Within r²SCAN, V2CuSb3 in P-4m2 is found to have a L* of 77, an a* of -2, a yellowness (b*) of -1 and a colour coordinate C* (CIELAB) of 2. beta-BaV$_{2}$(P$_{2}$O$_{7}$)$_{2}$ was studied in r²SCAN+U, where its ratio of bulk modulus to shear modulus equals 1.29, its speed of sound (longitudinal) equals 5.78 km/s, its v$_{t}$ equals 3.57 km/s, its average speed of sound equals 3.94 km/s, its θ$_{D}$ equals 491 K and its minimal lattice thermal conductivity (k$_{min}$) equals 1.3 W/m·K. Zr$_{8}$N$_{5}$ in R$\bar{3}$m was studied in r²SCAN, where its ρ equals 6.83 g cm⁻³, its formation energy with respect to competing phases equals 32 meV per atom, its atomization energy per atom equals 6.87 eV atom⁻¹ and its DOS at the Fermi level equals 0.53 per eV per atom. ZrTiZn in I4mm was studied in PBEsol, where its atomic volume equals 17.7 Å³/atom. Cu$_{2}$CoCl$_{4}$ in I$\bar{4}$2m was studied in r²SCAN+U shifted to the HSE06 gap, where its n$_{∞}$ equals 1.93, its optical dielectric constant equals 3.72, its RI at 589 nm equals 2.02, its long-wavelength Δn equals 0.046, its Δn at 589 nm equals 0.079 and its V$_{d}$ equals 10. HfCo$_{6}$Al$_{5}$ in Cmmm was studied in r²SCAN (remark: metallic, and in good metals electrons carry most of the heat), where its ratio of bulk modulus to shear modulus equals 1.51, its speed of sound (longitudinal) equals 6.54 km/s, its v$_{t}$ equals 3.88 km/s, its average speed of sound equals 4.30 km/s, its θ$_{D}$ equals 556 K and its minimal lattice thermal conductivity (k$_{min}$) equals 1.5 W/m·K. Within r²SCAN, SrRhC$_{2}$ in P4$_{1}$ is found to have a reflectance (λ = 450 nm) of 37 %, a reflectance (λ = 550 nm) of 35 %, a reflectance (λ = 633 nm) of 32 % and a reflectance (λ = 650 nm) of 32 %. Within r²SCAN with HSE06 band edges, holmium substituting for cadmium (Ho$_{\mathrm{Cd}}$) in CdPtGeO$_{5}$ in C2/c (remark: further charges may be stable; 4f levels left out) is found to have a (+/0) thermodynamic transition level above the valence band edge of 1.75 eV and a (+/0) thermodynamic transition level below the conduction band edge of 0.61 eV. MnAu$_{8}$ in I4/mmm was studied in r²SCAN, where its total DOS at the Fermi energy calculated with SOC equals 0.35 per eV per atom. Within the study of a defect (r²SCAN+rVV10, along one configuration coordinate), silver substituting for cadmium (Ag$_{\mathrm{Cd}}$) in Mg$_{2}$Cd$_{2}$TeSe$_{3}$ in C2 is found to have a full width at half maximum of the defect emission at 300 K of 0.27 eV and a total Huang-Rhys (HR) factor of the defect centre of 9.1. Y$_{2}$RuRh$_{3}$Si$_{4}$ in P$\bar{4}$m2 was studied in r²SCAN, where its shortest Rh–Si bond length equals 2.36 Å, its shortest Ru–Si bond length equals 2.36 Å and its shortest Y–Si bond length equals 3.13 Å. cubic cadmium peroxide was studied in r²SCAN, where its Froehlich coupling parameter of the electron polaron equals 4.79, its electron polaron stabilization energy equals 223 meV, its hole Fröhlich parameter α$_{h}$ equals 3.05, its polaronic binding energy of a hole equals 138 meV and its mean energy of the longitudinal polar phonons equals 43 meV. Nb4Se3S in P-6m2 (at 10 GPa) was studied in PBEsol (remark: without LO-TO splitting), where its top zone-centre optical mode equals 401 cm⁻¹. Within r²SCAN, CuAlOSe in P4/nmm is found to have a maximum ρλ over the transport axes of 125 ×10⁻¹⁶ Ω m². Interstitial Ag in AgIn5S8 in F-43m was studied in r²SCAN with HSE06 band edges, where its (+/0) thermodynamic transition level above the valence band edge equals 0.94 eV and its (+/0) thermodynamic transition level below the conduction band edge equals 0.01 eV. Within r²SCAN, monoclinic β-molybdic oxide is found to have an electron band mass of 0.67 mₑ. Ba$_{2}$SrZn$_{2}$ in Cmmm was studied in r²SCAN, where its shear modulus equals 6.2 GPa, its E equals 15.8 GPa, its Poisson's ratio (μ) equals 0.28, its ρ equals 3.92 g cm⁻³, its modulus of hydrostatic compression equals 10.5 GPa and its universal anisotropy index A^U equals 3.6. La$_{7}$Ru$_{2}$Sn$_{2}$ in Imm2 was studied in r²SCAN, where its formation enthalpy equals -0.50 eV atom⁻¹. AgTa4S8 in P63/mmc was studied in HSE06, where its calculated band gap with SOC equals 0.00 eV. KSb4F13 in I-4 was studied in r²SCAN, where its absolute value of eQV_zz/h at the antimony nucleus equals 481 MHz and its highest-frequency Sb NQR line equals 144 MHz. Within r²SCAN, Y4AuAsSe2 in Imma is found to have a formation enthalpy of -1.68 eV atom⁻¹. Within r²SCAN, the (01$\bar{1}$2) vanadium aluminum carbide surface in R3m (terminated by Al over V and, on the other side, terminated by V over C, V and Al) is found to have an average surface energy of the two slab faces of 2.33 J m⁻² and a mean direction-averaged surface stress (tensile positive) of 0.9 N/m. A neutral Cu vacancy (site 2 of 3) in InCu3Ga4O8 in Pmm2 (32-atom cell, from the pure elements) was studied in HSE06 (remark: doubtful: it includes the strain energy of another functional's geometry), where its formation enthalpy equals 0.58 eV. Within r²SCAN, YAg$_{2}$Al$_{5}$ in Immm is found to have an average atomic basin volume of yttrium from Bader analysis of 17.4 Å³, an average atomic basin volume of silver from Bader analysis of 29.7 Å³ and an average atomic basin volume of aluminum from Bader analysis of 14.5 Å³.